DFT results

r²SCAN run on NiRuSe4 in P21/c finished: cell volume = 222.0 Å³, number of formula units Z = 2
PET-OMat-S (machine-learned potential) run on YNi3Si2 in P6/mmm finished: unit cell volume (6 atoms) = 83.49 Å³
r²SCAN run on Ti6Pb2O in P-3m1 finished: unit-cell volume (9 atoms) = 149.5 Å³, volume per atom = 16.61 Å³
r²SCAN+rVV10 run on Sn4O(PO4)2 in I41/a finished: unit cell volume (Z = 4) = 1147 Å³